Computed values

## Sc6IrO12 [R-3], at 300 K
DFT-r2SCAN results
percentage ratio of third-order to harmonic forces under classical thermal sampling: 15
percentage share of four-phonon interactions in the scattering of heat-conducting phonons: 15
percentage of lattice thermal conductivity from wave-like tunnelling: 12

## Ba3Mn2S7 [I4/mmm], at 300 K
DFT-r2SCAN results
percentage ratio of third-order to harmonic forces under classical thermal sampling: 25
percentage share of four-phonon interactions in the scattering of heat-conducting phonons: 12
percentage of lattice thermal conductivity from wave-like tunnelling: 22